Calculated properties

Rh(100)/SrTiN₂(001) interface by r2SCAN+rVV10 (remark: this method failed a lab check: work of separation) => interfacial work of separation 1.89 J m-2
intermetallic Ti₅Ir₄Cu (P4/mmm, #123) by r2SCAN meta-GGA => distance between the nearest titanium and copper atoms 2.66 angstrom, distance between the nearest titanium and iridium atoms 2.67 angstrom
intermetallic Ni₂Rh₇Ir₂ (P1̄, #2) by r2SCAN meta-GGA => saturation magnetization 0.21 T, spin polarisation P(E_F) -1 %
MgMnPt2 (I4/mmm) by r2SCAN meta-GGA => L* (CIELAB colour) 81, a* value 3, CIELAB yellow-blue coordinate b* -2, CIELAB chroma 3
calcium lead chloride CaPb₂Cl₆ (P4₂/mnm, #136) by r2SCAN+rVV10 => distance between the nearest calcium and chlorine atoms 2.73 angstrom, distance between the nearest lead and chlorine atoms 2.87 angstrom
barium titanium fluoride BaTiF₅ (C2/c, #15) by r2SCAN+U => shear modulus of elasticity 13.9 GPa, E 38.3 GPa, Poisson's ratio 0.38, theoretical density 3.58 g cm⁻³, hydrostatic bulk modulus 52.0 GPa, universal elastic anisotropy index 28
Li₂NpO₂PrSe₂ (P4mm, #99) by r2SCAN shifted to the HSE06 gap => RI at 589 nm (polarization ⊥ c) 2.43, index of refraction for c-polarized light (589 nm) 2.44
Mg3Zn7Al2 (R-3m) by r2SCAN meta-GGA => shortest Zn–Zn distance 2.55 angstrom, distance between the nearest zinc and aluminum atoms 2.62 angstrom, distance between the nearest magnesium and zinc atoms 2.97 angstrom, distance between the nearest magnesium and aluminum atoms 3.00 angstrom
zinc indium gallium oxide Zn₂InGaO₅ (P6₃/mmc, #194) by r2SCAN meta-GGA => compression modulus 173 GPa
LuTaO4 (P2/c) by HSE06 hybrid DFT => calculated E_g 6.04 eV
platinum bismuth selenide Pt₃Bi₂Se₂ (I2₁3, #199), Te(Se), on 1 of 8 sublattice sites by DFT (PBEsol) => ΔE_sub 0.12 eV
La₃PSe₂ (Immm, #71) by r2SCAN+rVV10 => average QTAIM charge of La 1.60 e, average QTAIM charge of P -1.89 e, average QTAIM charge of Se -1.46 e
C₃HfN₃Nb₅ (P3m1, #156), Pb(Hf), on 1 of 4 sublattice sites by HSE06 hybrid DFT => ΔE_sub 8.28 eV
Ba₄NaOP₃ (I4/mcm, #140) by HSE06 hybrid DFT => calculated direct gap E_g^dir 1.79 eV, calculated E_g (with SOC) 1.47 eV
Ca3Pt2Ag (Cmmm) by r2SCAN meta-GGA => average QTAIM atomic volume of Ca 13.3 Å^3, average QTAIM atomic volume of Pt 31.9 Å^3, average QTAIM atomic volume of Ag 28.4 Å^3
Ba₆Mn₂Na₂O₁₇Ru₂ (P6₃/mmc, #194) by r2SCAN+U => compression modulus 80 GPa
ordered Hg₀.₂₅Cd₀.₇₅Te (001) (P4̄m2, #115), terminated by half a plane of Hg over Te, from the bulk band edges by HSE06 hybrid DFT => VBM depth below vacuum 5.41 eV
BaO(100) on BaAgP(101̄0) by r2SCAN+rVV10 with HSE06 band edges => valence-band edge of BaO above that of BaAgP -2.14 eV, conduction-band edge of BaO above that of BaAgP 0.349 eV
W5RuIr6 (Immm) by r2SCAN meta-GGA => average QTAIM charge of W 0.97 e, average QTAIM charge of Ru 0.01 e, average QTAIM charge of Ir -0.81 e
Cu6Zn6Sn (Immm) by r2SCAN meta-GGA => Cu 3d PDOS at E_F (states/eV/Cu atom) 0.055, Zn 3d PDOS at E_F (states/eV/Zn atom) 0.005, Sn 5s PDOS at E_F (states/eV/Sn atom) 0.12, Sn 5p PDOS at E_F (states/eV/Sn atom) 0.28
NaAg3Br3I (P4/mmm) by PBE0 => Debye temperature from elastic constants 153.2 K
SrCdSn2O6 (R3) by r2SCAN+D3(BJ)-ATM => mean atomic volume 13.7 Å3/atom
Sr6AsP3 (P21/c) by HSE06 hybrid DFT => calculated direct gap E_g^dir 1.60 eV, calculated E_g (with SOC) 1.59 eV
intermetallic Zr₃VFe₄ (P4/mmm, #123) by r2SCAN meta-GGA => site-resolved magnetic moment (V) -1.81 μB
intermetallic Sc₂TaRh₃ (Cmmm, #65) by r2SCAN meta-GGA => Sc 3d PDOS at E_F (states/eV/Sc atom) 0.41, Ta 5d PDOS at E_F (states/eV/Ta atom) 1.18, Rh 4d PDOS at E_F (states/eV/Rh atom) 0.57
intermetallic BaAg₆Ga₂ (P4/mmm, #123) by r2SCAN meta-GGA => Ba 5d PDOS at E_F (states/eV/Ba atom) 0.62, Ag 4d PDOS at E_F (states/eV/Ag atom) 0.046, Ga 4s PDOS at E_F (states/eV/Ga atom) 0.061, Ga 4p PDOS at E_F (states/eV/Ga atom) 0.67
B₃BrO₉Sr₅ (C222₁, #20) by r2SCAN shifted to the HSE06 gap => index of refraction for a-polarized light (589 nm) 1.74, index of refraction along b at a wavelength of 589 nm 1.73, index of refraction for c-polarized light (589 nm) 1.73
iridium sulfide IrS₄ (C2/m, #12) by r2SCAN meta-GGA => theoretical density 5.39 g cm⁻³, energy relative to competing phases 96 meV atom⁻¹, energy of cohesion 3.99 eV/atom
intermetallic ZrCoZn₁₁ (C2/m, #12) by r2SCAN meta-GGA => unscreened plasma frequency 4.07 eV, rms band velocity at the Fermi level 5.29 ×10⁵ m/s, ρλ 18.1 ×10⁻¹⁶ Ω m², ω_p,min 3.53 eV, maximum Drude plasma frequency 4.81 eV, ρ × λ (best axis) 14.1 ×10⁻¹⁶ Ω m²
Ag2InBSe4 (I-4), holes by r2SCAN+SOC (remark: The undoped crystal's own electrons and holes change the coefficient by 10 μV/K or more up to 10¹⁸ per cm³ at 900 K, and the second set's often at heavier doping and lower temperature too. Those values hang on the gap, and on giving electrons and holes the same relaxation time. r2SCAN usually makes a gap too narrow. HSE06 gives these bands a gap of 1.51 eV) => 600 K Seebeck coefficient when doped to 1e+18 carriers per cubic centimeter 723 uV/K, 600 K Seebeck coefficient when doped to 1e+19 carriers per cubic centimeter 525 uV/K, 600 K Seebeck coefficient when doped to 1e+20 carriers per cubic centimeter 331 uV/K, 600 K Seebeck coefficient when doped to 1e+21 carriers per cubic centimeter 154 uV/K
Pd3CuS (P21) by r2SCAN meta-GGA => mean imaginary dielectric constant ε₂ due to interband transitions at wavelengths of 800 to 2500 nm 43
intermetallic CaPdBi (Pnma, #62) by r2SCAN meta-GGA => magnitude of C_Q(Pd) 58.9 MHz, highest nuclear quadrupole resonance frequency of palladium 17.6 MHz, principal component of the electric field gradient at the bismuth site 27.5 ×10²¹ V/m², η_Q(Bi) 0.06, magnitude of C_Q(Bi) 281 MHz, highest nuclear quadrupole resonance frequency of bismuth 46.8 MHz